1. Ta3NbO8F4 [Pmm2, orthorhombic]: hybrid DFT (HSE06) unit-cell volume 241.9 Å³, number of formula units Z 1, volume per atom 15.12 Å³
2. BaPdBi [P63/mmc, hexagonal]: r²SCAN+rVV10 conventional cell volume 373.7 Å³, number of atoms in the cell 12
3. SrCu2O2 [I41/amd, tetragonal]: PET-MAD-S 1.6+D3(BJ) (machine-learned potential) conventional cell volume 286.3 Å³, number of atoms in the cell 20
4. beta-GaN: PET-OMAD-S+D3(BJ) (machine-learned potential) cell volume V (8 atoms) 89.50 Å³, volume per atom 11.19 Å³
5. RuIr6Ni [P4/mmm, tetragonal]: hybrid DFT (HSE06) conventional cell volume 108.2 Å³, number of atoms in the cell 8
6. Ca2CdCuS4 [P4/mmm, tetragonal]: PET-OMAD-S (machine-learned potential) unit-cell volume (Z = 1) 159.1 Å³, volume per atom 19.89 Å³
7. Ba2N2Cl [C2/c]: PET-OMAD-S (machine-learned potential) volume of the unit cell 456.0 Å³, number of atoms in the cell 20
8. Ta5Ge3 [I4/mcm, tetragonal]: rVV10 unit cell volume (32 atoms) 546.9 Å³
9. CeRh2B2 [Fddd, orthorhombic]: DFT (r2SCAN) unit cell volume 592.8 Å³, number of formula units Z 8
10. YbMg2Sb2 [P-3m1, trigonal]: DFT (r2SCAN) unit cell volume (5 atoms) 140.2 Å³
11. Zr4TiAg [P4/mmm]: DFT (r2SCAN) unit cell volume (Z = 1) 128.3 Å³
12. BaBe2MgB2O6F2 [P-3, trigonal]: DFT-PBEsol cell volume 139.8 Å³, number of atoms in the cell 14